Computed values

Compound	Symmetry	Method	Result
Bi3Sb3WO12	#146	AM05	volume of the unit cell (hexagonal axes, 57 atoms) 865.0 Å³
BaCaHf2O6	Fm-3m	r2SCAN	volume of the unit cell 564.3 Å³; number of formula units Z 4
hexagonal MnNiGa	P63/mmc	PBE	volume of the unit cell (6 atoms) 76.56 Å³
AlCoTi2	#123	MACE-MPA-0 (machine-learned potential)	volume of the unit cell 57.68 Å³; number of formula units Z 1
Cd3SbBr3	#6	BLYP	volume of the unit cell 294.1 Å³; number of formula units Z 1
AgAuBa2As2	#38	HSEsol	volume of the unit cell (12 atoms) 320.0 Å³
AlZnCo2Cu2Ti2	#115	r2SCAN+rVV10	volume of the unit cell (Z = 1) 100.0 Å³
VSO5	#62	PBE	volume of the unit cell (Z = 4) 373.5 Å³; volume per atom 13.34 Å³
Cu2Pt9Nb	#123	r2SCAN	volume of the unit cell (Z = 1) 178.0 Å³; volume per atom 14.83 Å³
NbTi3C4	#166	MACE-MPA-0 (machine-learned potential)	volume of the unit cell (hexagonal axes, Z = 3) 251.5 Å³
NiPtFePd	#47	EAM (force field)	volume of the unit cell (Z = 1) 51.48 Å³; volume per atom 12.87 Å³
Cr2I3Cl3	#1	r2SCAN+rVV10	volume of the unit cell 231.5 Å³; number of formula units Z 1